Computed values

r2SCAN with HSE06 band edges run on GeSiS4 (I-4), S on Ge's site finished: unpaired electrons (charge +2) = 0.00, unpaired electrons (charge +1) = 1, unpaired electrons (charge 0) = 0.00, unpaired electrons (charge -1) = 1, unpaired electrons (charge -2) = 0.00
HSE06 run on Li2Ag3PuO6 (C2/m) finished: theoretical least direct gap = 1.78 eV
r2SCAN+rVV10 run on amorphous Si0.61H0.34C0.05 (2.059 g/cc) (remark: a learned potential made the glass; the alloy has partly unmixed; this method failed its lab check; its conductivities tend to be low) finished: Allen-Feldman thermal conductivity (100 K) = 0.354 W/(m K), Allen-Feldman thermal conductivity (150 K) = 0.451 W/(m K), Allen-Feldman thermal conductivity (200 K) = 0.507 W/(m K), Allen-Feldman thermal conductivity (250 K) = 0.541 W/(m K), Allen-Feldman thermal conductivity (400 K) = 0.586 W/(m K), Allen-Feldman thermal conductivity (500 K) = 0.599 W/(m K)
r2SCAN+rVV10 run on orthorhombic Sr2YGaTe5 (#36), neutral vacant strontium site (VSr), 4a site (0, 0.12, 0), Sr-rich conditions finished: unrelaxed formation energy = 6.11 eV
r2SCAN run on hexagonal YPt2B (#180) finished: superconducting temperature at other mu star (0.10) = 0.00 K, superconducting temperature at other mu star (0.16) = 0.00 K
r2SCAN+rVV10 run on C18H14FN3O2S2 (P-1) finished: electrons per atom (filled shells, N 2p) = 3.2, band centre from the valence band top (filled shells, N 2p) = -4.64 eV, electrons per atom (filled shells, S 3p) = 3.9, band centre from the valence band top (filled shells, S 3p) = -3.31 eV, electrons per atom (filled shells, F 2p) = 5.3, band centre from the valence band top (filled shells, F 2p) = -6.06 eV
HSE06 run on orthorhombic Y2Mo3O12 (#32), oxygen self-interstitial (O_i) finished: transition level above valence band (+2/+1) = 0.68 eV, transition level below conduction band (+2/+1) = 4.35 eV, transition level above valence band (+1/0) = 1.58 eV, transition level below conduction band (+1/0) = 3.46 eV, transition level above valence band (0/-2) = 3.22 eV, transition level below conduction band (0/-2) = 1.82 eV
r2SCAN run on D019 Mg3Al finished: bulk modulus = 48 GPa